First-principles data

At the r2SCAN+rVV10 level, an Au(111) (Fm-3m)/Mg<sub>2</sub>GeO<sub>4</sub>(111) (Fd-3m) junction shows a shortest distance across of 2.12 Å and an interface dipole of -0.461 eV.
At the Eliashberg theory (on r2SCAN's linear response, with PBEsol's spin-orbit correction) level, La3Te4 [I-43d] shows a Sommerfeld coefficient γ in r2SCAN, with any correction for spin-orbit coupling of 32.99 mJ/(mol K²), a superconducting temperature by anisotropic Eliashberg theory in r2SCAN, with any correction for spin-orbit coupling of 5.1 K, an electron-phonon coupling λ of 0.92, a superconducting temperature by isotropic Eliashberg theory in r2SCAN, with any correction for spin-orbit coupling of 4.9 K, a spread of the superconducting gap over the Fermi surface in r2SCAN, with any correction for spin-orbit coupling of 20 % and a London penetration depth without defects in r2SCAN, with any correction for spin-orbit coupling of 138 nm.
According to r2SCAN meta-GGA, Ga<sub>2</sub>GeO<sub>5</sub> [Cmcm] has an electron mass (along c) of 0.27 m_e, an electron mass (along a) of 0.29 m_e and an electron mass (along b) of 0.30 m_e.
According to r2SCAN+U, Ba<sub>3</sub>Ta<sub>2</sub>VO<sub>9</sub> [P-3m1] has an electron mass (in the ab plane) of 0.88 m_e and an electron mass (along c) of 1.6 m_e.
According to r2SCAN meta-GGA, Ta<sub>3</sub>W<sub>4</sub>Mo<sub>2</sub> [P-3m1] has a colour CIELAB (L*) of 80, a colour CIELAB (a*) of 2, a colour CIELAB (b*) of 2 and a colour CIELAB (C*) of 3.
At the r2SCAN+U+rVV10 level, RbKCoCl<sub>4</sub> [P2<sub>1</sub>/m] shows a calculated band gap of 3.66 eV.
At the r2SCAN meta-GGA level, V4AuGeN2 [P-6m2] shows an interband ε2 (3 eV) of 13 and an interband ε2 (5 eV) of 9.2.
At the DFT-LDA level, Pb substituting for Ag in Ag [Fm-3m] (1 in 27) (remark: doubtful: it includes the strain energy of another functional's geometry) shows a substitution energy of 0.45 eV.
According to r2SCAN meta-GGA, La<sub>2</sub>Ni<sub>3</sub>RhSb<sub>4</sub> [P-4m2] has an energy of formation of -0.78 eV/atom.
At the MS0 level, GaBiTe2 [R-3m] shows an energy of formation of -0.16 eV/atom.
According to r2SCAN meta-GGA, CaMgPtGa [Cmc2<sub>1</sub>] has a nearest neighbours (Pt–Ga) of 2.63 Å, a nearest neighbours (Mg–Pt) of 2.65 Å and a nearest neighbours (Ca–Pt) of 2.88 Å.
At the r2SCAN meta-GGA level, LaPtCuAl<sub>2</sub> [P4/nmm] shows a states at Fermi level with spin-orbit coupling of 0.64 per eV per atom and a cohesive energy with spin-orbit coupling of 4.84 eV/atom.
According to r2SCAN meta-GGA, V<sub>2</sub>Rh<sub>3</sub>Zn [P4/mmm] has a width of hyperbolic range of 0.00 eV and a mean interband ε2 from 800 to 2500 nm of 49.
According to r2SCAN, for the best-conducting or the mean polarisation, V<sub>5</sub>GaC<sub>2</sub> [Immm] (remark: above a zero of ε1 at 1.08 eV that is too damped to count) has an energy of the lowest plasmon for the best-conducting or the mean polarisation of 21.96 eV.
According to r2SCAN+D4, CdAl4P4Se [R3m] has a volume of 21.6 Å³/atom.
At the r2SCAN+U level, Sr<sub>2</sub>MnTiO<sub>6</sub> [Pm-3m] shows an electron density of states mass of 1.6 m_e, an effective density of conduction states at 300 K of 5.1e+19 per cm³, a distance to the next conduction band of its spin of 0.00 eV, a distance to the conduction bottom of the other spin of 0.02 eV, a hole mass of 1.9 m_e and a hole density of states mass of 3.6 m_e.